DFT results

KMg4P3 (space group R-3m, no. 166); PET-MAD-S 1.6 (machine-learned potential); lowest zone-centre optic mode frequency (negative when imaginary) 94.38 cm-1
Cs2AsBrCl6 (space group Fm-3m, no. 225); HSE06; computed bandgap energy 0.57 eV
Zr2VCu3 (space group P4/mmm, no. 123); r2SCAN; average volume per atom 15.6 Å^3/atom
ScMn0.5Ag0.5Ge (space group P-62m, no. 189), substitutionally disordered alloy; r2SCAN; average volume per atom 17.9 Å^3/atom
V4SnGeN2 (space group P-6m2, no. 187); r2SCAN; ΔEf -0.74 eV atom⁻¹
BeZnSi2P4 (space group I-42m, no. 121); r2SCAN; modulus of rigidity 68 GPa; Young's modulus 166 GPa
RbSr2US5 (space group Immm, no. 71); r2SCAN+rVV10; ΔEf -1.96 eV atom⁻¹
BaNi3S3 (space group P6_3/m, no. 176); r2SCAN; D(EF) 0.35 per eV per atom
Mg3Pd4As (space group R-3m, no. 166); r2SCAN; modulus of rigidity 29.1 GPa; Young's modulus 80.5 GPa; Poisson ratio 0.38; ρ_calc 7.63 g/cm³; bulk modulus B 114 GPa; universal anisotropy index A^U 3.7
Pb15TiO17 (space group Pmm2, no. 25); r2SCAN; average volume per atom 19.6 Å^3/atom
AuAlBr3Cl (space group P1, no. 1); r2SCAN+rVV10; E above hull 70 meV per atom; energy of cohesion 3.15 eV atom⁻¹; ρ_calc 4.55 g/cm³; formation energy with SOC -0.917 eV atom⁻¹
YAu3In (space group Pmmn); r2SCAN; DOS at the Fermi level (SOC included) 0.36 per eV per atom
Rb2MoOBr5 (space group I4mm, no. 107); r2SCAN+U+rVV10; E above hull 13 meV per atom; ρ_calc 4.12 g/cm³
Cd4SeS3 (space group Pmn2_1, no. 31), hole carriers; HSE06 + SOC; maximum S²σ/τ at 300 K for abs(S) ≥ 100 μV/K 6.8 ×10¹⁰ W/(m K² s)
CaBi2SnO8 (space group Cmmm, no. 65); r2SCAN; single-crystal elastic constant C11 358 GPa; single-crystal elastic constant C12 1.3 GPa; single-crystal elastic constant C13 118 GPa; single-crystal elastic constant C22 257 GPa; single-crystal elastic constant C23 88.7 GPa; single-crystal elastic constant C33 305 GPa
LiBaB9O15 (space group R3c, no. 161); r2SCAN; clamped-ion dielectric permittivity ε(∞) 2.40; refr. index 1.55; birefringence 0.015; optical reflectivity at photon energies below Eg 0.046; electronic part of the polarisability (αel) 22.7 Å³ per formula unit; maximum polar-mode LO frequency ωLO 1519 cm-1
RbPuGe2Cl8 (space group P-1, no. 2); r2SCAN+rVV10; E(VB) − E(VB−1) in the spin channel of the valence-band maximum 0.19 eV; ΔE to VB top of opposite spin 1.35 eV
Y5Sn3 (space group I4/mcm, no. 140), (101) surface plane, 5.4 Å thin film; LDA (remark: doubtful: it includes the strain energy of another functional's geometry); surface energy per unit area 1.15 J/m2
C40 TiSi2; r2SCAN; shortest Si–Si bond length 2.55 angstrom; nearest-neighbour bond length d(Ti–Si) 2.58 angstrom
Sn3TeSe8 (space group R-3m, no. 166); r2SCAN+rVV10; number of electrons in occupied 4p states per Se atom 4.4; occupied Se 4p band centre relative to EF -2.53 eV
AgCd2AlO4 (space group I-42m), Sm on Cd's site; r2SCAN with HSE06 band edges (remark: 4f levels left out); (1+/0) CTL above the VBM 1.34 eV; (1+/0) CTL below the CBM 0.02 eV
Ba2HgS3 (space group Pnma, no. 62), (101) surface plane, Hg termination above 2 S; r2SCAN+rVV10; surface energy per unit area 0.66 J/m2
ScHfSnC (space group P63mc); r2SCAN; average QTAIM atomic volume of Sc 10.9 Å³; average QTAIM atomic volume of Hf 13.8 Å³; average QTAIM atomic volume of Sn 30.1 Å³; average QTAIM atomic volume of C 16.1 Å³
Ga2Te5 (space group I4/m), neutral Te vacancy; r2SCAN+rVV10; net magnetic moment of the vacancy supercell relative to the pristine supercell 0.64 Bohr magnetons